PBE0 gives Ag2 I4 Mo1 O14 (C2/c, No. 15) (structure relaxed at the r²SCAN level) a theoretical minimum vertical gap between the valence and conduction bands of 4.09 eV.